DFT results

* GeMgNiRu in F-43m: r2SCAN unit cell volume (16 atoms) 210.2 Å³
* KNaTaAsO6 in F-43m: MACE-MPA-0 (machine-learned potential) unit-cell volume (Z = 4) 463.0 Å³
* AlB2-type hafnium diboride: PET-OMAD-S (machine-learned potential) cell volume V (Z = 1) 29.27 Å³, volume per atom 9.757 Å³
* CeAuI5 in C2/c: r2SCAN+rVV10 cell volume V 1172 Å³, number of formula units Z 4